Q: What does DFT-r2SCAN give for monoclinic Sc8ZnGa2 (C2/m)?
A: The ⟨q_Bader⟩(Sc) is 1.08 e, the ⟨q_Bader⟩(Zn) is -2.92 e and the ⟨q_Bader⟩(Ga) is -2.73 e.

Q: What does r²SCAN+rVV10 give for rhombohedral CsSmS2 (R-3m)?
A: The ⟨q_Bader⟩(Cs) is 0.79 e, the ⟨q_Bader⟩(Sm) is 1.96 e and the ⟨q_Bader⟩(S) is -1.37 e.

Task: estimate the DFT-r2SCAN result for monoclinic ordered ScHf1.5Zr0.5 (C2/c).
Answer: ⟨q_Bader⟩(Sc) 1.18 e, ⟨q_Bader⟩(Hf) -0.91 e and ⟨q_Bader⟩(Zr) 0.36 e

Task: estimate the DFT-r2SCAN result for tetragonal Sr2Au3AlSn4 (P-4m2).
Answer: ⟨q_Bader⟩(Sr) 1.44 e, ⟨q_Bader⟩(Au) -1.11 e, ⟨q_Bader⟩(Al) 1.06 e and ⟨q_Bader⟩(Sn) -0.15 e